Computed values

r2SCAN predicts that tetragonal Mn5B2P (space group I4/mcm) has a volume dependence of the magnetic moment, ∂ln m/∂ln V of 0.91 and a bulk modulus of 182 GPa.
r2SCAN gives tetragonal Pd4PtAu3 (space group I4/mmm) a volume dependence of the magnetic moment, ∂ln m/∂ln V of 2.01 and a bulk modulus of 180 GPa.